Calculated properties

Q: What does AM05 give for SrN₆ in #70?
A: The unit-cell volume is 861.7 Å³, the number of formula units Z is 8 and the volume per atom is 15.39 Å³.

Task: estimate the MACE-MPA-0 (machine-learned potential) result for ordered Mg₀.₅Zn₀.₅O in #160.
Answer: unit-cell volume (hexagonal axes, 24 atoms) 295.7 Å³

Task: estimate the HISS result for Hf₃Ba₃As₂P₄ in #2.
Answer: unit-cell volume (12 atoms) 302.0 Å³

Q: What does r²SCAN give for InLi₂RbBr₆ in #148?
A: The unit-cell volume (hexagonal axes) is 993.7 Å³ and the number of formula units Z is 3.